Crystal, Symmetry, Case, Method, Result
AlRuO4, P21/c, at 600 K, DFT (r2SCAN), frequency ω at which the normalized cumulative κL of 100 nm grains reaches 50% 135 cm⁻¹; frequency ω at which the normalized cumulative κL of 100 nm grains reaches 90% 348 cm⁻¹
Ti4ZnC2Bi, P-6m2, -, DFT (r2SCAN), EFG Vzz (Bi) -61.6 ×10²¹ V/m²; EFG asymmetry parameter η at the Bi site 0.00; magnitude of CQ(Bi) 628 MHz; highest Bi NQR frequency 105 MHz